formula	symmetry	method	unit-cell volume (Z = 1) [Å³]
tetragonal IrPtNiAl3	P4mm	DFT (r2SCAN)	79.21